Computed values

thallous carbonate in No. 8 was studied in DFT-r2SCAN, where its net magnetic moment equals 0.00 μB per formula unit.

RbVCl3 in P63/mmc was studied in DFT-r2SCAN (remark: not the ground state; doubtful: the run may have ended in a false, metastable or unconverged electronic or spin state), where its net magnetic moment equals 2.2 μB per formula unit.

Within r2SCAN+rVV10, RbAgTe in P63/mmc is found to have a net magnetic moment of 0.00 μB per formula unit.

Mn2Co4PdPtNi8 in No. 121 was studied in r2SCAN-L (remark: another spin order may be lower), where its net magnetic moment equals 19.08 μB per formula unit.

MgNd2TiO6 in P21/c was studied in MS0 (remark: other calculations of this phase find no net moment), where its net magnetic moment equals 6.0 μB per formula unit.

ThFe8Al4 in No. 139 was studied in DFT-PBE, where its net magnetic moment equals 15.69 μB per formula unit.

Mn5Co6Ge in No. 164 was studied in DFT-r2SCAN, where its net magnetic moment equals 21.0 μB per formula unit.

Within DFT-r2SCAN, NaRh2NbO6 in No. 176 is found to have a net magnetic moment of 0.00 μB per formula unit.